Calculated properties

Te2Th (space group Pnma, no. 62)
functional: r2SCAN
cell volume per atom: 37 Å3/atom

CPrRh3 (space group Pm-3m, no. 221)
functional: r2SCAN
remark: metallic, and in good metals electrons carry most of the heat
Wiedemann–Franz estimate of κe at room temperature: 30 W/m-K
K/μ: 2.93
longitudinal wave speed cL: 5.33 km/s
shear wave velocity: 2.58 km/s
mean sound speed: 2.90 km/s
Debye temp.: 350 K
κ_min: 0.96 W/m-K

B2InIr5Sc2 (space group P4/mbm, no. 127)
functional: r2SCAN
optical dielectric constant (real part, 633 nm): 11
imaginary dielectric function ε2(633 nm): 22

Cl3NbSe (space group P2/c, no. 13), mobile holes (h⁺)
functional: HSE06 + SOC
Seebeck coefficient at 900 K and a carrier concentration of 1e+18 cm⁻³: 712 uV/K
Seebeck coefficient at 900 K and a carrier concentration of 1e+19 cm⁻³: 513 uV/K
Seebeck coefficient at 900 K and a carrier concentration of 1e+20 cm⁻³: 316 uV/K
Seebeck coefficient at 900 K and a carrier concentration of 1e+21 cm⁻³: 123 uV/K